Calculated properties

C14 ScOs2; r²SCAN; unit cell volume 198.2 Å³; number of formula units Z 4
Si2CO6 (space group C2, #5); SevenNet-l3i5 (machine-learned potential); conventional cell volume 193.8 Å³; number of atoms in the cell 18
zirconium pyrovanadate (space group P63/mmc, #194); r2SCAN+U; unit-cell volume 396.8 Å³; number of atoms in the cell 20
ZrRh4Zn3 (space group P4/mmm, #123); r²SCAN; conventional cell volume (8 atoms) 114.2 Å³
Sc5ZrN4 (space group C2/m, #12); r²SCAN; unit cell volume 282.6 Å³; number of formula units Z 2; volume per atom 14.13 Å³
Al2NAs (space group R-3m, #166); PET-OMat-S (machine-learned potential); cell volume V (hexagonal axes) 385.6 Å³; number of formula units Z 6
platinum; r²SCAN; unit cell volume (4 atoms) 61.15 Å³; volume per atom 15.29 Å³
Mo3Ag (space group P2/m, #10); EAM (force field); cell volume V 65.62 Å³; number of formula units Z 1
SrPd2SiAs (space group I4mm, #107); PET-OMAD-S (machine-learned potential); cell volume 185.5 Å³; number of atoms in the cell 10
gallium(II) oxide (space group Immm, #71); GFN1-xTB (tight binding) (remark: doubtful: it relaxed to a cell whose proportions differ from the given one's by over 8%); cell volume V 116.4 Å³; number of atoms in the cell 8
CdMgSn2O6 (space group R3, #146); MACE-MPA-0 (machine-learned potential); conventional cell volume (hexagonal axes) 375.3 Å³; number of formula units Z 3
ScZrAsP (space group P4/mmm, #123); r²SCAN; unit cell volume 77.68 Å³; number of atoms in the cell 4
Hf2ZrSe6 (space group C2/m, #12); vdW-DF-C09; unit-cell volume (18 atoms) 440.5 Å³
ScAlN2 (space group C2/m, #12); PET-OMat-S (machine-learned potential); volume of the conventional unit cell 161.6 Å³; number of atoms in the cell 16
C16H15N3O (space group P-1, #2); r2SCAN+rVV10; volume of the unit cell (Z = 2) 649.6 Å³
MgAu2Zn5 (space group Immm, #71); r²SCAN; unit cell volume 272.6 Å³; number of formula units Z 2; volume per atom 17.04 Å³
hexagonal La2O3 (space group P-3m1); r²SCAN; unit cell volume 82.15 Å³; number of atoms in the cell 5
Hf3Os4Ga (space group Im-3m, #229); r²SCAN; volume of the unit cell (Z = 2) 259.5 Å³
HfZrP2S2 (space group Imm2, #44); r²SCAN; cell volume V 214.9 Å³; number of formula units Z 2
LiAsWO6 (space group Imma, #74); r²SCAN; cell volume 474.8 Å³; number of formula units Z 4
K2ClBr (space group R-3m, #166); GGA-PBEsol; unit cell volume (hexagonal axes, 12 atoms) 388.5 Å³; volume per atom 32.38 Å³
Ba2Au3Ga (space group Pmm2, #25); MACE-MPA-0 (machine-learned potential); unit cell volume 176.3 Å³; number of atoms in the cell 6; volume per atom 29.38 Å³
Ca2Pd7Al (space group P4/mmm); r²SCAN; conventional cell volume (20 atoms) 330.2 Å³
CeNiAl2 (space group Cmcm, #63); r²SCAN (remark: doubtful); cell volume 299.2 Å³; number of formula units Z 4; volume per atom 18.70 Å³
Ni2PdSi4 (space group C2/m, #12); r²SCAN; conventional cell volume (14 atoms) 188.0 Å³
Ta4Nb3Rh (space group P4/mmm, #123); r²SCAN; unit cell volume 139.5 Å³; number of formula units Z 1
caesium bromide (space group P63/mmc, #194); PET-MAD-S 1.6 (machine-learned potential); unit cell volume (4 atoms) 241.4 Å³
PbGe4Se5 (space group P3m1, #156); vdW-DF3-opt2; unit cell volume (Z = 1) 243.5 Å³
Zr2RhGa (space group Pmmm, #47); PET-OMat-S (machine-learned potential) (remark: doubtful: it relaxed to a cell whose proportions differ from the given one's by over 8%); conventional cell volume 73.52 Å³; number of formula units Z 1
NaAgHg2F6 (space group R3, #146); r²SCAN; unit cell volume (hexagonal axes) 443.7 Å³; number of atoms in the cell 30
GaAlAs2 (space group Pmm2, #25); PET-MAD-S 1.6 (machine-learned potential); conventional cell volume 274.4 Å³; number of atoms in the cell 12
SrBaO4 (space group C2/m, #12); WC; unit cell volume 180.3 Å³; number of atoms in the cell 12; volume per atom 15.02 Å³